DFT results

crystal	space group	method	remark	energy relative to the R-3m phase [meV per atom]
NiTe2	Cmcm	vdW-DF3-opt2	doubtful: it includes the strain energy of another functional's geometry	4.07